Formula; Symmetry; Theory; Result; measured
Ca2CuRuO6; P21/c; DFT-r2SCAN; "S_vib at 50 K 8 J/(mol K); S_vib at 100 K 40 J/(mol K); S_vib at 200 K 122 J/(mol K); S_vib at 298 K 195 J/(mol K); S_vib at 600 K 348 J/(mol K); S_vib at 1000 K 471 J/(mol K)"; -
ζ-V2O5; C2/m; DFT-r2SCAN; "S_vib at 100 K 29.4 J/(mol K); S_vib at 200 K 80.5 J/(mol K); S_vib at 298 K 125.3 J/(mol K); S_vib at 600 K 224.7 J/(mol K); S_vib at 1000 K 307.3 J/(mol K)"; V2O5 (Pmmn): standard entropy = 31.3 cal/(mol K) (298.15 K)
Bi2Ge3Se6; R3m; r2SCAN+rVV10; "S_vib at 50 K 85 J/(mol K); S_vib at 100 K 208 J/(mol K); S_vib at 200 K 375 J/(mol K); S_vib at 298 K 480 J/(mol K); S_vib at 600 K 669 J/(mol K); S_vib at 1000 K 808 J/(mol K)"; -
AgPtSbO6; P-31c; DFT-r2SCAN; "S_vib at 50 K 15.3 J/(mol K); S_vib at 100 K 48.6 J/(mol K); S_vib at 200 K 118.8 J/(mol K); S_vib at 298 K 180.0 J/(mol K); S_vib at 600 K 314.1 J/(mol K); S_vib at 1000 K 423.0 J/(mol K)"; -